First-principles data

* Cd$_{3}$SnS$_{2}$Te$_{2}$ (P4/mmm): PET-OMat-S (machine-learned potential) unit cell volume (Z = 1) 209.5 Å³
* Ir$_{3}$SiO$_{8}$ (Immm): r²SCAN unit-cell volume 238.8 Å³, number of formula units Z 2
* VZnCd$_{2}$ (P4/mmm): MACE-MPA-0 (machine-learned potential) cell volume V (Z = 1) 71.54 Å³
* TaNbCN (R3m): GGA-PBE unit-cell volume (hexagonal axes) 133.2 Å³, number of atoms in the cell 12
* InBN2 (P3m1): PET-OMAD-S (machine-learned potential) unit cell volume 41.89 Å³, number of formula units Z 1
* YAlN$_{2}$ (Pmc2$_{1}$): r²SCAN unit-cell volume 110.7 Å³, number of atoms in the cell 8, volume per atom 13.84 Å³
* Mg10MnBi6Te2 (P3m1): r²SCAN+rVV10 cell volume (19 atoms) 541.1 Å³
* Ag$_{3}$BiS$_{4}$ (I$\bar{4}$2m): r²SCAN+SOC unit-cell volume 398.6 Å³, number of formula units Z 2, volume per atom 24.91 Å³
* Mn$_{3}$Rh (Pm$\bar{3}$m): HSE (remark: doubtful: a missing or small moment may come from starting with too little spin, or none) unit cell volume (4 atoms) 44.55 Å³
* Zr$_{3}$CuO (Cmcm): r²SCAN unit cell volume (Z = 4) 328.6 Å³, volume per atom 16.43 Å³
* Ce$_{2}$Co$_{2}$Si$_{5}$Ge (Amm2): GGA-PBEsol unit cell volume (20 atoms) 318.0 Å³
* Ni$_{2}$CuIn$_{2}$ (P3m1): GGA-PBEsol conventional cell volume (5 atoms) 78.08 Å³